Simulation summary

crystal & symmetry & functional & result \\
\hline
C₂₀H₂₀CdN₂O₈ & P1̄ & r²SCAN+rVV10 & hole mass (at 8° from the normal to the ac plane) 28 m_e; hole mass (at 26° from a) 50 m_e \\
Cs₂YbCl₄ & I4/mmm & r²SCAN+rVV10 & hole mass (in the ab plane) 34 m_e \\